Simulation summary

MgZn4SeTe4 (Imm2) (+2.4% uniaxial strain along [001]) was studied in PBEsol (remark: doubtful), where its static ε$_r$ equals 10.9.
Within r2SCAN, PbY$_2$TiTa$_2$O$_{12}$ (P2$_1$, monoclinic) is found to have a magnetic moment of 0.00 μ_B/atom.
AgAlGeS$_4$ (I$\bar{4}$, tetragonal) was studied in HSE06+BSE, where its binding energy of the first direct exciton equals 0.570 eV, its lowest dipole-allowed exciton energy equals 3.194 eV and its 589 nm refractive index with excitonic contributions included equals 2.527.
Within r²SCAN+rVV10 shifted to the HSE06 gap, C9H13ClNO2P (P-1) is found to have an index of refraction at 589 nm for light polarized 35° from the c-axis of 1.57, a refractive index at 589 nm in a direction 29° from the a axis of 1.75 and a refractive index at 589 nm in a direction 37° from the b axis of 1.79.
Within rSCAN, fluorite-type MgF2 (Fm-3m) is found to have a directionally averaged hole effective mass (harmonic mean) of 1.963 m_e.
Within r²SCAN+rVV10, Ca$_2$InSbP (P2$_1$/m, monoclinic) is found to have a formation energy of -0.94 eV per atom.
Within HSE06+D3, CdSnI$_4$ (P2/m, monoclinic) is found to have an atomic volume of 36.5 Å3/atom.
TiTe (P63/mmc) was studied in r²SCAN+rVV10, where its K$_0$ equals 63 GPa.
Within r2SCAN, RbSr2Nb3O10 (P4/mmm) is found to have a second-order elastic constant C$_{11}$ of 284 GPa, a second-order elastic constant C$_{12}$ of 41.5 GPa, a second-order elastic constant C$_{13}$ of 51.9 GPa, a second-order elastic constant C$_{33}$ of 114 GPa, a second-order elastic constant C$_{44}$ of 5.8 GPa and a second-order elastic constant C$_{66}$ of 72.5 GPa.
Within LDA, Al$_3$P$_2$As (P3m1, trigonal) is found to have a polycrystalline shear wave velocity of 3.950 km s⁻¹ and a Debye temperature from elastic constants of 476.0 K.
Y3NiPd2In3 (P-62m) was studied in r2SCAN, where its palladium electric field gradient (V$_{zz}$) equals 14.0 ×10²¹ V/m², its quadrupole asymmetry parameter for palladium equals 0.00, its magnitude of C$_Q$(Pd) equals 223 MHz, its highest NQR transition frequency for Pd equals 66.9 MHz, its indium electric field gradient (V$_{zz}$) equals -3.18 ×10²¹ V/m² and its quadrupole asymmetry parameter for indium equals 0.45.
Within r²SCAN with HSE06 band edges, a Zn antisite on the vanadium site in brannerite-type zinc metavanadate (remark: further charges may be stable) is found to have a number of unpaired electrons per defect of charge +1 of 0.00, a number of unpaired electrons per defect of charge 0 of 1 and a number of unpaired electrons per defect of charge -3 of 0.00.
Within r²SCAN+rVV10, HfZrSeS$_5$ (Pm, monoclinic) (at a temperature of 300 K) is found to have a median group velocity of heat-carrying phonons along the direction of lowest thermal conductivity of 1.6 km s⁻¹ and a median lifetime of heat-carrying phonons along the direction of lowest thermal conductivity of 74 ps.
MgHgSn$_2$P$_4$ (I$\bar{4}$, tetragonal) was studied in r²SCAN+rVV10, where its maximum acousto-optic figure of merit M$_2$ for longitudinal waves equals 57.81 10⁻¹⁵ s³/kg, its largest Brillouin scattering figure of merit n⁷p²/ρv equals 780 10⁻⁹ m² s/kg, its mean refractive index change per unit pressure equals -20.67 10⁻³ per GPa and its maximum stress-optic constant C equals 30.39 per TPa.
Within HSE06, K$_2$CaCdSb$_2$ (P$\bar{4}$m2, tetragonal) (-1.2% axial strain in the [100] direction) is found to have a computed minimum direct band gap of 1.266 eV, a strain-induced change in total energy of 0.680 meV atom⁻¹ and an applied uniaxial stress (σ > 0 for tension) of -0.521 GPa.
Within HSE06 with spin–orbit coupling, In3AsP2 (Cc) is found to have an undoped Seebeck coefficient along the best-conducting direction at 600 K of -613 μV K⁻¹, an undoped Seebeck coefficient along the best-conducting direction at 900 K of -386 μV K⁻¹, an intrinsic thermopower along the second most conductive direction at 600 K of -628 μV K⁻¹, an intrinsic thermopower along the second most conductive direction at 900 K of -396 μV K⁻¹, an intrinsic thermopower along the third most conductive direction at 600 K of -637 μV K⁻¹ and an intrinsic thermopower along the third most conductive direction at 900 K of -397 μV K⁻¹.
Within r2SCAN, YbCd3O4 (Cmmm) is found to have an atomic volume of 13.5 Å3/atom.
Within r²SCAN+U, Fe2GeO4 (I41/a) is found to have a bulk-to-shear modulus ratio of 2.89, a longitudinal sound velocity v$_L$ of 7.04 km s⁻¹, a transverse sound velocity of 3.43 km s⁻¹, a v$_m$ of 3.85 km s⁻¹, a Debye temperature (Θ$_D$) of 520 K and a κ$_L$,min of 1.6 W m⁻¹ K⁻¹. Experiment gives Fe2GeO4 (spinel, Fd-3m) a longitudinal speed of sound of 7.14 km/s (polycrystal, sample density 5.46 g/cm3) and a transverse speed of sound of 3.63 km/s (polycrystal).
Ti$_4$C$_2$SbS (P$\bar{6}$m2, hexagonal) was studied in r2SCAN, where its ρλ figure of merit along the worst transport axis equals 33.7 ×10⁻¹⁶ Ω m².
Within HSE06, the (01-1) surface of C10H12CdN4O4 (P-1) (ending in H over H (out of CONH), C, H, CO (out of C3O), O (out of CONH), H, Cd and N, from the bulk band edges) is found to have a surface electron affinity of 1.37 eV.
Within r²SCAN+rVV10, for the best-conducting or the mean polarisation, NiInSb (F-43m) (remark: above a zero of ε1 at 0.83 eV that is too damped to count) is found to have an energy of the lowest-lying plasmon mode for the most conducting or the mean polarization of 14.43 eV.
Within HSE06+D3(BJ), ScTeBr (C2/m, monoclinic) is found to have a lowest zone-center optical phonon frequency (negative if imaginary) of 30.19 cm⁻¹.
Within r2SCAN, HfZrZn$_{17}$ (R3m, rhombohedral) is found to have an interband imaginary permittivity ε″ at 0.5 eV of 60, an interband imaginary permittivity ε″ at 0.75 eV of 49, an interband imaginary permittivity ε″ at 1 eV of 37, an interband imaginary permittivity ε″ at 1.25 eV of 28, an interband imaginary permittivity ε″ at 1.5 eV of 27 and an interband imaginary permittivity ε″ at 2 eV of 30.
Within r2SCAN, V4Cr (R-3m) (+0.75% shear strain between [11-20] and [0001]) (remark: without LO-TO splitting) is found to have a highest phonon wavenumber at q = 0 (without LO–TO splitting) of 280 cm⁻¹.